r²SCAN+rVV10 gives C$_7$H$_5$ClN$_4$O (P2$_1$/c) a VB1–VB2 splitting of 0.00 eV.
DFT (r2SCAN) gives Mg$_2$CoCr$_3$S$_8$ (R$\bar{3}$m) an rms thermal displacement of S atoms parallel to c at 298 K of 0.080 Å and a u$_{rms}$ of S perpendicular to c at 298 K of 0.083 Å.
r²SCAN+rVV10 shifted to the HSE06 gap predicts that C$_{20}$H$_6$F$_8$N$_6$O$_6$ (P$\bar{1}$) has a zero-frequency electronic refractive index of 1.71, an optical dielectric constant of 2.92, a 589 nm refractive index of 1.74, a long-wavelength birefringence of 0.293, a Δn(589 nm) of 0.320 and a ν$_d$ of 29.
r²SCAN+rVV10 predicts that KGaCl4 (Pnma) has a Bader partial charge averaged over K sites of 0.89 e, a Bader partial charge averaged over Ga sites of 1.66 e and a Bader partial charge averaged over Cl sites of -0.64 e.
DFT (r2SCAN) gives TiTa3B8 (P6/mmm) a mass density of 10.46 g/cc, a cohesive energy per atom of 7.28 eV atom⁻¹ and a total density of states (TDOS) at E$_F$ of 0.26 per eV per atom.
DFT (r2SCAN) predicts that MgGe$_2$O$_5$ (P$\bar{1}$) has an rms vibrational amplitude of magnesium along a single axis at T = 0 K of 0.053 Å, an rms vibrational amplitude of germanium along a single axis at T = 0 K of 0.033 Å and an rms vibrational amplitude of oxygen along a single axis at T = 0 K of 0.052 Å.
r²SCAN+rVV10 with HSE06 band edges gives LuPd(100) [Pm$\bar{3}$m]/FeS$_2$(100) [Pa$\bar{3}$] (remark: this method failed a lab check: a barrier's change between two metals on one substrate) an n-SBH of 0.519 eV and a p-SBH of 1.72 eV.
DFT (r2SCAN) predicts that Nb$_6$Ru$_2$Al (C2/m) has a magnitude of C$_Q$(Al) of 4.34 MHz and an Al NQR frequency ν$_{NQR}$ (highest line) of 1.24 MHz.
hybrid DFT (HSE06) predicts that interstitial Pr in PrErH2Cl4 (P-6m2) (remark: 4f levels left out) has a (2+/+) thermodynamic transition level above the valence band edge of 3.50 eV, a (2+/+) thermodynamic transition level below the conduction band edge of 1.50 eV, a (+/0) thermodynamic transition level above the valence band edge of 4.38 eV and a (+/0) thermodynamic transition level below the conduction band edge of 0.62 eV.
DFT (r2SCAN) gives VFeNiSi (F$\bar{4}$3m) a ħω_p of 3.43 eV, a root mean square (RMS) electron velocity on the Fermi surface of 2.90 ×10⁵ m/s, a product of electrical resistivity ρ and carrier mean free path λ of 12.6 ×10⁻¹⁶ Ω m² and a transport spin polarization of 26 %.
DFT (PBEsol) predicts that Gd$_4$Zr$_3$O$_{12}$ (P$\bar{1}$) has a band center of the strongest IR absorption of 314 cm^-1, an absolute infrared intensity of the most intense band of 3172 km/mol, a sum of infrared (IR) band intensities of 20437 km/mol and a highest infrared-active longitudinal optical mode frequency of 687 cm^-1.
DFT (r2SCAN) predicts that Cs$_3$YF$_7$ (Cm) has an electron effective mass m$_n$* (density of states) of 3.3 m_0, a CB effective density of states at 300 K of 1.5e+20 per cm³, an effective mass of a hole (m*$_h$) of 7.0 m_0, a hole density-of-states effective mass of 8.8 m_0, an effective density of states at the valence band edge at 300 K of 6.6e+20 per cm³ and a spacing between the uppermost valence band and the next one of like spin of 0.11 eV.
DFT (r2SCAN) predicts that Mg$_4$PtBi (C2/c) has a ħω_p of 3.44 eV, a root mean square (RMS) electron velocity on the Fermi surface of 5.59 ×10⁵ m/s, a product of electrical resistivity ρ and carrier mean free path λ of 25.2 ×10⁻¹⁶ Ω m², a smallest intraband plasma frequency of 2.97 eV, a Drude plasma energy (maximum over directions) of 4.12 eV and a ρ$_{0λ}$ along the best axis of 20.0 ×10⁻¹⁶ Ω m².
r²SCAN+U gives CoPdZrO$_6$ (P4$_2$nm) a largest atom-resolved magnetic moment of 0.93 Bohr magnetons, a magnetization of 0.00 T and an energy of the lowest non-ferromagnetic order relative to the ferromagnetic state of -2 meV per magnetic atom.
DFT (r2SCAN) gives ScTa(PO4)2(SO4) (Cc) a hole effective mass along the c axis of 2.1 m_0, a hole effective mass along b of 10 m_0 and an effective hole mass m$_h$ along the reciprocal axis a* of 28 m_0.
a fit to the RPA's screening (on r²SCAN's bands) predicts that Ga$_2$Se$_5$ (C2/m) has a range-separation parameter μ of 1.19 Å⁻¹.